Simulation summary

According to MACE-MPA-0 (machine-learned potential), Ga7PSb6 in No. 119 has a conventional cell volume of 794.8 Å³ and a number of formula units Z of 2.
At the PET-OMAD-S (machine-learned potential) level, AgCuAu in No. 107 shows a conventional cell volume (6 atoms) of 89.96 Å³.
According to HSEsol, InAlSb2 in No. 122 has a conventional cell volume (16 atoms) of 498.1 Å³.
According to HSE06 hybrid DFT, MgCuZn in Pm has a conventional cell volume (Z = 2) of 92.59 Å³.
According to DFT (PBEsol), Mn4Pd3Cu in No. 123 (remark: not the ground state) has a conventional cell volume (Z = 1) of 111.7 Å³.
According to DFT (PBEsol), GaAl4N5 in No. 82 has a conventional cell volume of 213.1 Å³ and a number of formula units Z of 2.
According to r2SCAN meta-GGA, D024 TiPd3 has a conventional cell volume (Z = 4) of 238.1 Å³.
At the PET-MAD-S 1.6 (machine-learned potential) level, Ag8SF6 in No. 148 shows a conventional cell volume (hexagonal axes, 45 atoms) of 722.2 Å³.
According to MACE-MPA-0 (machine-learned potential), Sr2ZrTaO6 in No. 225 has a conventional cell volume (Z = 4) of 560.1 Å³.
At the rev-vdW-DF2 level, PdSiSe3 in No. 90 shows a conventional cell volume (Z = 4) of 476.8 Å³ and a volume per atom of 23.84 Å³.
At the MACE-MPA-0 (machine-learned potential) level, Cs2SCl4IBr in No. 107 shows a conventional cell volume of 670.4 Å³ and a number of atoms in the cell of 18.
At the r2SCAN meta-GGA level, ZrV6Sn4 in No. 166 shows a conventional cell volume (hexagonal axes) of 573.5 Å³ and a number of atoms in the cell of 33.
According to r2SCAN meta-GGA, Nb3Ta3PtAl in No. 146 has a conventional cell volume (hexagonal axes) of 415.5 Å³ and a number of formula units Z of 3.
At the r²SCANh level, europium diselenide (EuSe2) in No. 140 shows a conventional cell volume of 318.8 Å³, a number of formula units Z of 4 and a volume per atom of 26.57 Å³.
At the PET-OMat-S+D3(BJ) (machine-learned potential) level, HfGeO4 in I41/a shows a conventional cell volume (24 atoms) of 249.2 Å³.
According to DFT (PBEsol), Na2BaP2 in No. 139 has a conventional cell volume of 243.0 Å³ and a number of atoms in the cell of 10.
At the r²SCAN+rVV10 level, Mn2Sc2Se5 in No. 12 shows a conventional cell volume (Z = 4) of 791.6 Å³.
According to OFR2, MgPt3 in Pm-3m has a conventional cell volume (4 atoms) of 59.85 Å³.
According to PET-MAD-S 1.6 (machine-learned potential), WMo in Pmmm has a conventional cell volume of 127.1 Å³ and a number of atoms in the cell of 8.
According to r2SCAN meta-GGA, CaY4AgAlBi in P21/m has a conventional cell volume of 461.6 Å³ and a number of formula units Z of 2.
At the r²SCAN+rVV10 level, (H3O)Cd(HCl)I2Cl in No. 12 shows a conventional cell volume of 875.2 Å³, a number of atoms in the cell of 40 and a volume per atom of 21.88 Å³.
According to r²SCAN+rVV10, Sn2S3Se in Pm has a conventional cell volume (6 atoms) of 143.3 Å³ and a volume per atom of 23.88 Å³.
According to MACE-MPA-0 (machine-learned potential), Ac4Cu3AgO4SeS3 in No. 8 has a conventional cell volume of 624.0 Å³ and a number of atoms in the cell of 32.
At the rev-vdW-DF2 level, antimony phosphate (SbPO4) in No. 11 shows a conventional cell volume of 164.2 Å³ and a number of formula units Z of 2.
According to r2SCAN meta-GGA, Ba6ZrSe5O3 in No. 42 has a conventional cell volume (Z = 4) of 1829 Å³.
According to HSE06 hybrid DFT, CsRbAl6Ge2Sb4 in C2/c has a conventional cell volume (112 atoms) of 3232 Å³.
At the WC level, rutile TiO2 in P42/mnm shows a conventional cell volume of 62.07 Å³ and a number of atoms in the cell of 6.
According to r²SCAN+rVV10, lead tetrafluoride (PbF4) in No. 141 has a conventional cell volume of 257.6 Å³ and a number of formula units Z of 4.
According to GFN1-xTB (tight binding), beta-gallium(III) oxide has a conventional cell volume of 223.7 Å³ and a number of atoms in the cell of 20.
At the DFT (PBEsol) level, CuAlW2O8 in No. 3 shows a conventional cell volume (12 atoms) of 124.2 Å³.
At the HSE06 hybrid DFT level, Cd4MgSTe4 in No. 160 shows a conventional cell volume (hexagonal axes) of 987.8 Å³, a number of atoms in the cell of 30 and a volume per atom of 32.93 Å³.
At the r²SCAN+SOC level, W4Nb in No. 2 shows a conventional cell volume (5 atoms) of 81.29 Å³.